## orthorhombic perovskite LaScO3, interstitial scandium (Sc_i)
HSE results
(3+/2+) thermodynamic transition level above the valence band edge: 4.40 eV
(3+/2+) thermodynamic transition level below the conduction band edge: 1.45 eV
(2+/1+) thermodynamic transition level above the valence band edge: 4.85 eV
(2+/1+) thermodynamic transition level below the conduction band edge: 1.00 eV
(1+/0) thermodynamic transition level above the valence band edge: 5.13 eV
(1+/0) thermodynamic transition level below the conduction band edge: 0.72 eV

## AgHgAsS3 [Cc]
r²SCAN results
average on-site force constant of Ag: 44 N/m
average on-site force constant of Hg: 74 N/m
average on-site force constant of As: 176 N/m
average on-site force constant of S: 116 N/m